{"formula": "MnGa₂Br₆Cl₂", "sg": "C2/m", "xc": "DFT-HSE06", "calculated minimum direct band gap [eV]": 4.23}